DFT results

compound, theory, remark, result
amorphous Al29Ti27Zr25Hf19 oxide, r2SCAN+rVV10, a learned potential made the glass; this method failed its lab check; its conductivities tend to be low, harmonic (Allen-Feldman) thermal conductivity at 100 K 0.434 W/mK; harmonic (Allen-Feldman) thermal conductivity at 150 K 0.645 W/mK; harmonic (Allen-Feldman) thermal conductivity at 200 K 0.806 W/mK; harmonic (Allen-Feldman) thermal conductivity at 250 K 0.926 W/mK; harmonic (Allen-Feldman) thermal conductivity at 400 K 1.12 W/mK; harmonic (Allen-Feldman) thermal conductivity at 500 K 1.19 W/mK
"amorphous silicon potassium sodium oxide (K/(Si+K+Na) = 0.29, Na/(Si+K+Na) = 0.21)", r2SCAN+rVV10, a learned potential made the glass; this method failed its lab check; its conductivities tend to be low, harmonic (Allen-Feldman) thermal conductivity at 600 K 0.686 W/mK
amorphous Si68Y24Sr8 oxide, r2SCAN+rVV10, a learned potential made the glass; this method failed its lab check; its conductivities tend to be low, harmonic (Allen-Feldman) thermal conductivity at 100 K 0.400 W/mK; harmonic (Allen-Feldman) thermal conductivity at 150 K 0.530 W/mK; harmonic (Allen-Feldman) thermal conductivity at 200 K 0.618 W/mK; harmonic (Allen-Feldman) thermal conductivity at 250 K 0.682 W/mK; harmonic (Allen-Feldman) thermal conductivity at 400 K 0.796 W/mK; harmonic (Allen-Feldman) thermal conductivity at 500 K 0.838 W/mK
"amorphous tantalum hafnium aluminum niobium oxide (Hf/(Ta+Hf+Al+Nb) = 0.26, Al/(Ta+Hf+Al+Nb) = 0.15, Nb/(Ta+Hf+Al+Nb) = 0.11)", r2SCAN+rVV10, a learned potential made the glass; this method failed its lab check; its conductivities tend to be low, harmonic (Allen-Feldman) thermal conductivity at 600 K 0.838 W/mK
amorphous Hf45Si34Al11Y10 oxide, r2SCAN+rVV10, a learned potential made the glass; this method failed its lab check; its conductivities tend to be low, harmonic (Allen-Feldman) thermal conductivity at 600 K 0.827 W/mK
a-Si-Ge-O (cation ratio Si:Ge = 85:15), r2SCAN+rVV10, a learned potential made the glass; the cells have voids; this method failed its lab check; its conductivities tend to be low, harmonic (Allen-Feldman) thermal conductivity at 100 K 0.449 W/mK; harmonic (Allen-Feldman) thermal conductivity at 150 K 0.610 W/mK; harmonic (Allen-Feldman) thermal conductivity at 200 K 0.717 W/mK; harmonic (Allen-Feldman) thermal conductivity at 250 K 0.794 W/mK; harmonic (Allen-Feldman) thermal conductivity at 400 K 0.930 W/mK; harmonic (Allen-Feldman) thermal conductivity at 500 K 0.980 W/mK
"a-Si0.729B0.212C0.059:H (15 at.% H, ρ = 2.402 g/cm³)", r2SCAN+rVV10, a learned potential made the glass; this method failed its lab check; its conductivities tend to be low, harmonic (Allen-Feldman) thermal conductivity at 100 K 0.402 W/mK; harmonic (Allen-Feldman) thermal conductivity at 150 K 0.536 W/mK; harmonic (Allen-Feldman) thermal conductivity at 200 K 0.615 W/mK; harmonic (Allen-Feldman) thermal conductivity at 250 K 0.664 W/mK; harmonic (Allen-Feldman) thermal conductivity at 400 K 0.730 W/mK; harmonic (Allen-Feldman) thermal conductivity at 500 K 0.748 W/mK
"a-Si0.289C0.373N0.337:H (17 at.% H, ρ = 2.571 g/cm³)", r2SCAN+rVV10, a learned potential made the glass; this method failed its lab check; its conductivities tend to be low, harmonic (Allen-Feldman) thermal conductivity at 600 K 1.45 W/mK
"an amorphous solid of 80.0% TeO2, 20.0% WO3 by moles", r2SCAN+rVV10, a learned potential made the glass; this method failed its lab check; its conductivities tend to be low, harmonic (Allen-Feldman) thermal conductivity at 600 K 0.583 W/mK
amorphous gallium magnesium oxide (Mg/(Ga+Mg) = 0.29), r2SCAN+rVV10, a learned potential made the glass; this method failed its lab check; its conductivities tend to be low, harmonic (Allen-Feldman) thermal conductivity at 600 K 1.13 W/mK
"a-Ga–Si–Te (8 at.% Ga, 29 at.% Si and 63 at.% Te)", r2SCAN+rVV10, a learned potential made the glass; this method failed its lab check; its conductivities tend to be low, harmonic (Allen-Feldman) thermal conductivity at 100 K 0.109 W/mK; harmonic (Allen-Feldman) thermal conductivity at 150 K 0.115 W/mK; harmonic (Allen-Feldman) thermal conductivity at 200 K 0.118 W/mK; harmonic (Allen-Feldman) thermal conductivity at 250 K 0.119 W/mK; harmonic (Allen-Feldman) thermal conductivity at 400 K 0.121 W/mK; harmonic (Allen-Feldman) thermal conductivity at 500 K 0.122 W/mK
"a-Ge–Te–Se (37 at.% Ge, 50 at.% Te and 13 at.% Se)", r2SCAN+rVV10, a learned potential made the glass; this method failed its lab check; its conductivities tend to be low, harmonic (Allen-Feldman) thermal conductivity at 100 K 0.132 W/mK; harmonic (Allen-Feldman) thermal conductivity at 150 K 0.138 W/mK; harmonic (Allen-Feldman) thermal conductivity at 200 K 0.140 W/mK; harmonic (Allen-Feldman) thermal conductivity at 250 K 0.141 W/mK; harmonic (Allen-Feldman) thermal conductivity at 400 K 0.142 W/mK; harmonic (Allen-Feldman) thermal conductivity at 500 K 0.142 W/mK